Formula  Symmetry  System  Functional  Result
Al₈La₃Ba  #156  -  TM  density of states within about 0.4 eV of the Fermi level 0.609 states/eV per atom
Hf2TiGe2  P4/mbm  neutral C interstitial, 30-atom cell  AM05  density of states within about 0.4 eV of the Fermi level 0.650 states/eV per atom
WTa₂N₃  #155  -  DFT (LDA)  density of states within about 0.4 eV of the Fermi level 0.329 states/eV per atom; energy of mixing from WN and TaN in the P-6m2 structure -14.72 meV/atom
Co₄NbTa  #187  neutral Va_{Nb} defect, calculated in a cell of 36 atoms  r2SCAN+rVV10  density of states within about 0.4 eV of the Fermi level 1.131 states/eV per atom; spin polarisation near the Fermi level -19.50 %; net spin moment of the cell 40.05 μB; largest spin moment on one atom 1.737 μB
Sn₈Cu₇Au  #164  neutral Va_{Cu} defect (site 4 of 4), calculated in a cell of 48 atoms  optB88-vdW  density of states within about 0.4 eV of the Fermi level 0.354 states/eV per atom
Nb₃B₂  #127  Lu_{Nb} defect (6-fold site), x_Lu = 16.7%  hybrid DFT (HSE06)  density of states within about 0.4 eV of the Fermi level 0.389 states/eV per atom
Ba3ScTa2O9  P-3m1  -  DFT (PBEsol)  density of states within about 0.4 eV of the Fermi level 0.188 states/eV per atom
Ti  P6/mmm  Sc substituting for Ti (14-fold site), 1 in 36  BEEF-vdW  density of states within about 0.4 eV of the Fermi level 1.183 states/eV per atom